First-principles data

crystal  symmetry  functional  result
Ba7Nb(BO3)6  R-3  r²SCAN  shear modulus 29.3 GPa; Young's modulus 76.3 GPa; Poisson ratio 0.30; density 4.89 g/cm³; hydrostatic bulk modulus 62.1 GPa; universal anisotropy index 0.21
In$_4$As$_3$Bi  P$\bar{4}$3m, #215  PBEsol  volume 30.5 Å³ per atom